Formula  Space group  Theory  Remark  Volume of the conventional unit cell (Z = 2) [Å³]
orthorhombic NbSi3C2Ge2  Amm2  GFN1-xTB (tight binding)  doubtful: it relaxed to a cell whose proportions differ from the given one's by over 8%  261.0